DFT results

compound & symmetry & system & functional & remark & result \\
\hline
S$_4$Sn$_3$ & C2/m, no. 12 & conduction electrons & r²SCAN+SOC & The undoped crystal's own electrons and holes change the coefficient by 10 μV/K or more up to 10¹⁸ per cm³ at 600 K and up to 10¹⁹ at 900 K, and the second set's often at heavier doping and lower temperature too. Those values hang on the gap, and on giving electrons and holes the same relaxation time. r2SCAN usually makes a gap too narrow. HSE06 gives these bands a gap of 0.73 eV & Seebeck coefficient at 600 K and a carrier concentration of 1e+18 cm⁻³ -414 μV/K; Seebeck coefficient at 600 K and a carrier concentration of 1e+19 cm⁻³ -266 μV/K; Seebeck coefficient at 600 K and a carrier concentration of 1e+20 cm⁻³ -140 μV/K; Seebeck coefficient at 600 K and a carrier concentration of 1e+21 cm⁻³ -93 μV/K \\
AgAs$_2$LaZn & P3m1, no. 156 & hole-type charge carriers & r²SCAN+SOC & The undoped crystal's own electrons and holes change the coefficient by 10 μV/K or more up to 10¹⁸ per cm³ at 600 K and up to 10¹⁹ at 900 K, and the second set's often at heavier doping and lower temperature too. Those values hang on the gap, and on giving electrons and holes the same relaxation time. r2SCAN usually makes a gap too narrow. HSE06 gives these bands a gap of 0.71 eV & Seebeck coefficient at 600 K and a carrier concentration of 1e+18 cm⁻³ 470 μV/K; Seebeck coefficient at 600 K and a carrier concentration of 1e+19 cm⁻³ 315 μV/K; Seebeck coefficient at 600 K and a carrier concentration of 1e+20 cm⁻³ 158 μV/K; Seebeck coefficient at 600 K and a carrier concentration of 1e+21 cm⁻³ 81 μV/K \\
InAlN2 & Pna21 & holes & HSE06+SOC & - & Seebeck coefficient at 600 K and a carrier concentration of 1e+18 cm⁻³ 765 μV/K; Seebeck coefficient at 600 K and a carrier concentration of 1e+19 cm⁻³ 567 μV/K; Seebeck coefficient at 600 K and a carrier concentration of 1e+20 cm⁻³ 371 μV/K; Seebeck coefficient at 600 K and a carrier concentration of 1e+21 cm⁻³ 187 μV/K \\
MoNNa$_3$O$_3$ & Pmn2$_1$, no. 31 & hole-type charge carriers & r²SCAN+SOC & The holes are so heavy that they may hop rather than move in bands, which the calculation assumes & Seebeck coefficient at 600 K and a carrier concentration of 1e+18 cm⁻³ 883 μV/K; Seebeck coefficient at 600 K and a carrier concentration of 1e+19 cm⁻³ 685 μV/K; Seebeck coefficient at 600 K and a carrier concentration of 1e+20 cm⁻³ 486 μV/K; Seebeck coefficient at 600 K and a carrier concentration of 1e+21 cm⁻³ 288 μV/K \\
SrSF & Cmce & electrons & r²SCAN+SOC & - & Seebeck coefficient at 600 K and a carrier concentration of 1e+18 cm⁻³ -786 μV/K; Seebeck coefficient at 600 K and a carrier concentration of 1e+19 cm⁻³ -588 μV/K; Seebeck coefficient at 600 K and a carrier concentration of 1e+20 cm⁻³ -389 μV/K; Seebeck coefficient at 600 K and a carrier concentration of 1e+21 cm⁻³ -185 μV/K \\
As$_2$SSe$_2$ & C2/m, no. 12 & conduction electrons & r²SCAN+SOC & The undoped crystal's own electrons and holes change the coefficient by 10 μV/K or more up to 10¹⁸ per cm³ at 900 K, and the second set's often at heavier doping and lower temperature too. Those values hang on the gap, and on giving electrons and holes the same relaxation time. r2SCAN usually makes a gap too narrow. HSE06 gives these bands a gap of 1.08 eV & Seebeck coefficient at 600 K and a carrier concentration of 1e+18 cm⁻³ -526 μV/K; Seebeck coefficient at 600 K and a carrier concentration of 1e+19 cm⁻³ -331 μV/K; Seebeck coefficient at 600 K and a carrier concentration of 1e+20 cm⁻³ -157 μV/K; Seebeck coefficient at 600 K and a carrier concentration of 1e+21 cm⁻³ -56 μV/K \\
CsS$_2$Sm & R$\bar{3}$m, no. 166 & hole-type charge carriers & r²SCAN+SOC & - & Seebeck coefficient at 600 K and a carrier concentration of 1e+18 cm⁻³ 680 μV/K; Seebeck coefficient at 600 K and a carrier concentration of 1e+19 cm⁻³ 483 μV/K; Seebeck coefficient at 600 K and a carrier concentration of 1e+20 cm⁻³ 295 μV/K; Seebeck coefficient at 600 K and a carrier concentration of 1e+21 cm⁻³ 153 μV/K \\
Al$_2$BiSe$_4$ & P4/nnc, no. 126 & conduction electrons & HSE06+SOC & - & Seebeck coefficient at 600 K and a carrier concentration of 1e+18 cm⁻³ -693 μV/K; Seebeck coefficient at 600 K and a carrier concentration of 1e+19 cm⁻³ -495 μV/K; Seebeck coefficient at 600 K and a carrier concentration of 1e+20 cm⁻³ -295 μV/K; Seebeck coefficient at 600 K and a carrier concentration of 1e+21 cm⁻³ -85 μV/K \\
O$_6$Pb$_2$TiZr & Cm, no. 8 & hole-type charge carriers & HSE06+SOC & - & Seebeck coefficient at 600 K and a carrier concentration of 1e+18 cm⁻³ 544 μV/K; Seebeck coefficient at 600 K and a carrier concentration of 1e+19 cm⁻³ 348 μV/K; Seebeck coefficient at 600 K and a carrier concentration of 1e+20 cm⁻³ 175 μV/K; Seebeck coefficient at 600 K and a carrier concentration of 1e+21 cm⁻³ 97 μV/K \\
kesterite Cu$_2$GeSe$_4$Zn & - & conduction electrons & HSE06+SOC & - & Seebeck coefficient at 600 K and a carrier concentration of 1e+18 cm⁻³ -370 μV/K; Seebeck coefficient at 600 K and a carrier concentration of 1e+19 cm⁻³ -209 μV/K; Seebeck coefficient at 600 K and a carrier concentration of 1e+20 cm⁻³ -119 μV/K \\
Cl$_7$Cs$_3$Mg$_2$ & I4/mmm, no. 139 & hole-type charge carriers & r²SCAN+SOC & The holes are so heavy that they may hop rather than move in bands, which the calculation assumes & Seebeck coefficient at 600 K and a carrier concentration of 1e+18 cm⁻³ 823 μV/K; Seebeck coefficient at 600 K and a carrier concentration of 1e+19 cm⁻³ 625 μV/K; Seebeck coefficient at 600 K and a carrier concentration of 1e+20 cm⁻³ 426 μV/K; Seebeck coefficient at 600 K and a carrier concentration of 1e+21 cm⁻³ 225 μV/K \\
LiP & P2$_1$/c, no. 14 & conduction electrons & r²SCAN+SOC & The undoped crystal's own electrons and holes change the coefficient by 10 μV/K or more up to 10¹⁸ per cm³ at 900 K, and the second set's often at heavier doping and lower temperature too. Those values hang on the gap, and on giving electrons and holes the same relaxation time. r2SCAN usually makes a gap too narrow. HSE06 gives these bands a gap of 1.49 eV & Seebeck coefficient at 600 K and a carrier concentration of 1e+18 cm⁻³ -546 μV/K; Seebeck coefficient at 600 K and a carrier concentration of 1e+19 cm⁻³ -352 μV/K; Seebeck coefficient at 600 K and a carrier concentration of 1e+20 cm⁻³ -183 μV/K; Seebeck coefficient at 600 K and a carrier concentration of 1e+21 cm⁻³ -93 μV/K \\
K2NaInAs2 & Ibam & holes & HSE06+SOC & - & Seebeck coefficient at 600 K and a carrier concentration of 1e+18 cm⁻³ 640 μV/K; Seebeck coefficient at 600 K and a carrier concentration of 1e+19 cm⁻³ 442 μV/K; Seebeck coefficient at 600 K and a carrier concentration of 1e+20 cm⁻³ 249 μV/K; Seebeck coefficient at 600 K and a carrier concentration of 1e+21 cm⁻³ 92 μV/K \\
CuIn$_5$S$_4$Se$_4$ & P$\bar{4}$2m, no. 111 & hole-type charge carriers & r²SCAN+SOC & The undoped crystal's own electrons and holes change the coefficient by 10 μV/K or more up to 10¹⁹ per cm³ at 600 K and up to 10²⁰ at 900 K, and the second set's often at heavier doping and lower temperature too. Those values, of which some even have their sign reversed, hang on the gap, and on giving electrons and holes the same relaxation time. r2SCAN usually makes a gap too narrow. HSE06 gives these bands a gap of 1.34 eV; The holes are so heavy that they may hop rather than move in bands, which the calculation assumes & Seebeck coefficient at 600 K and a carrier concentration of 1e+19 cm⁻³ 591 μV/K; Seebeck coefficient at 600 K and a carrier concentration of 1e+20 cm⁻³ 424 μV/K; Seebeck coefficient at 600 K and a carrier concentration of 1e+21 cm⁻³ 226 μV/K \\
orthorhombic BaCaTa$_{2}$O$_{7}$ & Immm, no. 71 & holes & r²SCAN+SOC & - & Seebeck coefficient at 600 K and a carrier concentration of 1e+18 cm⁻³ 700 μV/K; Seebeck coefficient at 600 K and a carrier concentration of 1e+19 cm⁻³ 502 μV/K; Seebeck coefficient at 600 K and a carrier concentration of 1e+20 cm⁻³ 302 μV/K; Seebeck coefficient at 600 K and a carrier concentration of 1e+21 cm⁻³ 103 μV/K \\
B$_4$BaO$_{12}$Sb$_2$ & C2/c, no. 15 & hole-type charge carriers & r²SCAN+SOC & The holes are so heavy that they may hop rather than move in bands, which the calculation assumes & Seebeck coefficient at 600 K and a carrier concentration of 1e+18 cm⁻³ 765 μV/K; Seebeck coefficient at 600 K and a carrier concentration of 1e+19 cm⁻³ 567 μV/K; Seebeck coefficient at 600 K and a carrier concentration of 1e+20 cm⁻³ 369 μV/K; Seebeck coefficient at 600 K and a carrier concentration of 1e+21 cm⁻³ 176 μV/K \\
Li4Ca(BO3)2 & Pnnm & holes & HSE06+SOC & The holes are so heavy that they may hop rather than move in bands, which the calculation assumes & Seebeck coefficient at 600 K and a carrier concentration of 1e+18 cm⁻³ 896 μV/K; Seebeck coefficient at 600 K and a carrier concentration of 1e+19 cm⁻³ 698 μV/K; Seebeck coefficient at 600 K and a carrier concentration of 1e+20 cm⁻³ 499 μV/K; Seebeck coefficient at 600 K and a carrier concentration of 1e+21 cm⁻³ 301 μV/K \\
KBePO4 & Pna21 & holes & r²SCAN+SOC & - & Seebeck coefficient at 600 K and a carrier concentration of 1e+18 cm⁻³ 760 μV/K; Seebeck coefficient at 600 K and a carrier concentration of 1e+19 cm⁻³ 562 μV/K; Seebeck coefficient at 600 K and a carrier concentration of 1e+20 cm⁻³ 364 μV/K; Seebeck coefficient at 600 K and a carrier concentration of 1e+21 cm⁻³ 175 μV/K \\
scheelite-type AsNdO$_4$ & - & hole-type charge carriers & r²SCAN+SOC & The holes are so heavy that they may hop rather than move in bands, which the calculation assumes & Seebeck coefficient at 600 K and a carrier concentration of 1e+18 cm⁻³ 855 μV/K; Seebeck coefficient at 600 K and a carrier concentration of 1e+19 cm⁻³ 656 μV/K; Seebeck coefficient at 600 K and a carrier concentration of 1e+20 cm⁻³ 458 μV/K; Seebeck coefficient at 600 K and a carrier concentration of 1e+21 cm⁻³ 263 μV/K \\
BiCs$_2$F$_6$Tl & Fm$\bar{3}$m, no. 225 & conduction electrons & HSE06+SOC & - & Seebeck coefficient at 600 K and a carrier concentration of 1e+18 cm⁻³ -482 μV/K; Seebeck coefficient at 600 K and a carrier concentration of 1e+19 cm⁻³ -287 μV/K; Seebeck coefficient at 600 K and a carrier concentration of 1e+20 cm⁻³ -118 μV/K \\
O$_4$ScV & P2/c, no. 13 & conduction electrons & HSE06+SOC & - & Seebeck coefficient at 600 K and a carrier concentration of 1e+18 cm⁻³ -790 μV/K; Seebeck coefficient at 600 K and a carrier concentration of 1e+19 cm⁻³ -592 μV/K; Seebeck coefficient at 600 K and a carrier concentration of 1e+20 cm⁻³ -394 μV/K; Seebeck coefficient at 600 K and a carrier concentration of 1e+21 cm⁻³ -202 μV/K \\
ordered Ca$_2$Ge$_{0.5}$Si$_{0.5}$ & R$\bar{3}$m, no. 166 & hole-type charge carriers & r²SCAN+SOC & The undoped crystal's own electrons and holes change the coefficient by 10 μV/K or more up to 10¹⁹ per cm³ at 600 K and up to 10²⁰ at 900 K, and the second set's often at heavier doping and lower temperature too. Those values, of which some even have their sign reversed, hang on the gap, and on giving electrons and holes the same relaxation time. r2SCAN usually makes a gap too narrow & Seebeck coefficient at 600 K and a carrier concentration of 1e+18 cm⁻³ 264 μV/K; Seebeck coefficient at 600 K and a carrier concentration of 1e+19 cm⁻³ 670 μV/K; Seebeck coefficient at 600 K and a carrier concentration of 1e+20 cm⁻³ 482 μV/K; Seebeck coefficient at 600 K and a carrier concentration of 1e+21 cm⁻³ 285 μV/K \\
Ca$_2$Ge$_7$O$_{16}$ & P$\bar{4}$b2, no. 117 & conduction electrons & r²SCAN+SOC & - & Seebeck coefficient at 600 K and a carrier concentration of 1e+18 cm⁻³ -462 μV/K; Seebeck coefficient at 600 K and a carrier concentration of 1e+19 cm⁻³ -267 μV/K; Seebeck coefficient at 600 K and a carrier concentration of 1e+20 cm⁻³ -105 μV/K \\
Mo$_2$Se$_6$W & P3m1, no. 156 & conduction electrons & r²SCAN+SOC & The undoped crystal's own electrons and holes change the coefficient by 10 μV/K or more up to 10¹⁸ per cm³ at 900 K, and the second set's often at heavier doping and lower temperature too. Those values hang on the gap, and on giving electrons and holes the same relaxation time. r2SCAN usually makes a gap too narrow. HSE06 gives these bands a gap of 1.30 eV & Seebeck coefficient at 600 K and a carrier concentration of 1e+18 cm⁻³ -698 μV/K; Seebeck coefficient at 600 K and a carrier concentration of 1e+19 cm⁻³ -500 μV/K; Seebeck coefficient at 600 K and a carrier concentration of 1e+20 cm⁻³ -305 μV/K; Seebeck coefficient at 600 K and a carrier concentration of 1e+21 cm⁻³ -128 μV/K \\
barylite-1O (BaBe$_2$O$_7$Si$_2$) & - & conduction electrons & HSE06+SOC & - & Seebeck coefficient at 600 K and a carrier concentration of 1e+18 cm⁻³ -479 μV/K; Seebeck coefficient at 600 K and a carrier concentration of 1e+19 cm⁻³ -284 μV/K; Seebeck coefficient at 600 K and a carrier concentration of 1e+20 cm⁻³ -114 μV/K \\
Ga3AlN4 & Cm & electrons & r²SCAN+SOC & - & Seebeck coefficient at 600 K and a carrier concentration of 1e+18 cm⁻³ -391 μV/K; Seebeck coefficient at 600 K and a carrier concentration of 1e+19 cm⁻³ -202 μV/K; Seebeck coefficient at 600 K and a carrier concentration of 1e+20 cm⁻³ -66 μV/K \\
LiNb$_3$O$_8$ & C2/c, no. 15 & hole-type charge carriers & r²SCAN+SOC & - & Seebeck coefficient at 600 K and a carrier concentration of 1e+18 cm⁻³ 787 μV/K; Seebeck coefficient at 600 K and a carrier concentration of 1e+19 cm⁻³ 589 μV/K; Seebeck coefficient at 600 K and a carrier concentration of 1e+20 cm⁻³ 392 μV/K; Seebeck coefficient at 600 K and a carrier concentration of 1e+21 cm⁻³ 204 μV/K \\
BaF$_8$Mg$_2$Sr & I$\bar{4}$, no. 82 & hole-type charge carriers & HSE06+SOC & The holes are so heavy that they may hop rather than move in bands, which the calculation assumes & Seebeck coefficient at 600 K and a carrier concentration of 1e+18 cm⁻³ 849 μV/K; Seebeck coefficient at 600 K and a carrier concentration of 1e+19 cm⁻³ 651 μV/K; Seebeck coefficient at 600 K and a carrier concentration of 1e+20 cm⁻³ 453 μV/K; Seebeck coefficient at 600 K and a carrier concentration of 1e+21 cm⁻³ 257 μV/K \\
Ba4SrTe5 & R-3m & electrons & HSE06+SOC & - & Seebeck coefficient at 600 K and a carrier concentration of 1e+18 cm⁻³ -568 μV/K; Seebeck coefficient at 600 K and a carrier concentration of 1e+19 cm⁻³ -370 μV/K; Seebeck coefficient at 600 K and a carrier concentration of 1e+20 cm⁻³ -180 μV/K; Seebeck coefficient at 600 K and a carrier concentration of 1e+21 cm⁻³ -59 μV/K \\
argyrodite ClLi$_6$O$_5$P & - & conduction electrons & HSE06+SOC & - & Seebeck coefficient at 600 K and a carrier concentration of 1e+18 cm⁻³ -513 μV/K; Seebeck coefficient at 600 K and a carrier concentration of 1e+19 cm⁻³ -317 μV/K; Seebeck coefficient at 600 K and a carrier concentration of 1e+20 cm⁻³ -138 μV/K \\
cotunnite-type BaH$_2$ & - & hole-type charge carriers & r²SCAN+SOC & - & Seebeck coefficient at 600 K and a carrier concentration of 1e+18 cm⁻³ 689 μV/K; Seebeck coefficient at 600 K and a carrier concentration of 1e+19 cm⁻³ 491 μV/K; Seebeck coefficient at 600 K and a carrier concentration of 1e+20 cm⁻³ 294 μV/K; Seebeck coefficient at 600 K and a carrier concentration of 1e+21 cm⁻³ 113 μV/K \\
vacancy-ordered double perovskite Br$_6$Cs$_2$Te & - & conduction electrons & r²SCAN+SOC & - & Seebeck coefficient at 600 K and a carrier concentration of 1e+18 cm⁻³ -606 μV/K; Seebeck coefficient at 600 K and a carrier concentration of 1e+19 cm⁻³ -409 μV/K; Seebeck coefficient at 600 K and a carrier concentration of 1e+20 cm⁻³ -218 μV/K; Seebeck coefficient at 600 K and a carrier concentration of 1e+21 cm⁻³ -63 μV/K \\